Computed values

| formula | space group | system | lab value | theory | result |
|---|---|---|---|---|---|
| K₂PbHgF₈ | P2/m, no. 10 | - | - | DFT-r2SCAN | hole mass (along b) 2.9 m_e; hole mass (at 2° from a) 5.5 m_e; hole mass (at 2° from the normal to the ab plane) 41 m_e |
| HfZrMnIr | F4̄3m, no. 216 | - | - | DFT-r2SCAN | absorption of a small sphere in water (400 to 700 nm) 8.6 μm²/μm³; absorption of a small sphere in water (700 to 1350 nm) 3.7 μm²/μm³ |
| Au₈Ge₃Bi₃ | C2/m, no. 12 | - | - | DFT-r2SCAN | states at Fermi level with spin-orbit coupling 0.41 per eV per atom |
| Mg₈Pd₂Au | C2/m, no. 12 | - | - | DFT-r2SCAN | bulk modulus 56 GPa |
| CuSbS3 | R-3 | - | - | r2SCAN+rVV10 | bulk over shear modulus 1.99; longitudinal sound speed 4.07 km/s; transverse sound speed 2.23 km/s; mean sound speed 2.49 km/s; Debye temperature 270 K; minimum lattice thermal conductivity 0.63 W/(m K) |
| ZnAl | R3̄m, no. 166 | - | - | DFT-r2SCAN | wavelength (dip in reflectance) 670 nm; reflectance (dip in reflectance) 83 % |
| CaCuO₂ | P4/mmm, no. 123 | uniaxial ε_[100] = +2%, ε_⊥ = 0 | unstrained CaCuO2 (P4/mmm): band gap 1.5 eV | rev-vdW-DF2 | calculated band gap 0.00 eV |
| ordered Mg₀.₂₅Zn₀.₇₅Rh(112̄0) surface | R3̄m, no. 166 | slab thickness = 8.5 Å | - | N12 | work function 4.32 eV |
| Ni₂PtAl | P4/mmm, no. 123 | - | - | DFT-r2SCAN | permittivity at 633 nm (ε1) -8.4; permittivity at 633 nm (ε2) 31 |
| CaAg₂Bi₂ | Cmcm, no. 63 | - | - | r2SCAN+rVV10 | elastic constant (C44) 17.3 GPa; elastic constant (C55) 27.5 GPa; elastic constant (C66) 14.7 GPa |
| YRuGe₂ | Immm, no. 71 | - | - | DFT-r2SCAN | states at the Fermi level per eV per atom of its element (Y 4d) 0.53; states at the Fermi level per eV per atom of its element (Ru 4d) 0.90; states at the Fermi level per eV per atom of its element (Ge 4s) 0.036; states at the Fermi level per eV per atom of its element (Ge 4p) 0.33 |
| Li2SeCl6 | R-3 | - | - | r2SCAN+rVV10 | energy above hull 15 meV/atom; cohesive energy 2.76 eV/atom; density 2.61 g/cm³ |
| InSiSe3 | P-31m | - | - | DFT-HSE06 | calculated band gap 1.64 eV |
| beta-AgAlO₂ | - | - | - | GW (G0W0 from r2SCAN) | quasiparticle weight at valence top 0.76; quasiparticle weight at conduction bottom 0.82 |
| Ge₅Se₆ | C2/m, no. 12 | - | - | AM05 | density of states within about 0.4 eV of the Fermi level 0.439 states/eV per atom |
| Pb₂Cd₂S₃Se | Pmm2, no. 25 | - | - | TASK | calculated band gap 2.18 eV |
| ScPd2Ga2 | P-3m1 | - | - | DFT-r2SCAN | density 7.520 g/cm³; mean distance to the nearest neighbour 2.515 Å; lattice constant a 4.473 Å; lattice constant c 5.063 Å; mean distance from the Ga site to its 11 nearest neighbours 2.883 Å |
| HfNiAuAl | P3̄m1, no. 164 | - | - | DFT-r2SCAN | absorption of a small sphere in water (400 to 700 nm) 12 μm²/μm³; absorption of a small sphere in water (700 to 1350 nm) 6.2 μm²/μm³ |
| Sr₂RhPd₃Sb₄ | P4̄m2, no. 115 | - | - | DFT-r2SCAN | wavelength (dip in reflectance) 460 nm; reflectance (dip in reflectance) 31 % |
| PtP2O6 | Pmna | electrons | - | r2SCAN+SOC | highest power factor over relaxation time (300 K) 10 ×10¹⁰ W/(m K² s); highest power factor over relaxation time (600 K) 14 ×10¹⁰ W/(m K² s); highest power factor over relaxation time (900 K) 13 ×10¹⁰ W/(m K² s) |
| SrO | P3̄m1, no. 164 | - | SrO (Fm-3m): cohesive energy 240 kcal/mol, or 5.2 eV per atom; SrO (cubic, Fm-3m): density 5.1 g/cm³ (298 K) | DFT-r2SCAN | density 5.02 g/cm³; energy above competing phases 28 meV/atom; cohesive energy 5.26 eV/atom |
| CaLaMnNbO₆ | Pc, no. 7 | - | - | r2SCAN+U shifted to the HSE06 gap | onset of direct absorption at 1 per μm 3.50 eV; calculated onset above band gap 0.09 eV; onset of direct absorption at 10 per μm 3.79 eV; direct absorption at 589 nm 0.00 per μm; efficiency of an ideal solar cell 0.5 μm thick by direct absorption 1.2 % |
| Ca₄SbBr₅ | C2/m, no. 12 | - | - | r2SCAN+rVV10 | electrons per atom (filled shells, Sb 5s) 1.7; band centre from the valence band top (filled shells, Sb 5s) -8.27 eV; electrons per atom (filled shells, Sb 5p) 5.1; band centre from the valence band top (filled shells, Sb 5p) -1.16 eV; electrons per atom (filled shells, Br 4p) 5.7; band centre from the valence band top (filled shells, Br 4p) -4.24 eV |
| Cs₂OsOCl₅ | I4mm, no. 107 | - | - | r2SCAN+rVV10 | mean spins with what they induce (Os) 3 μB |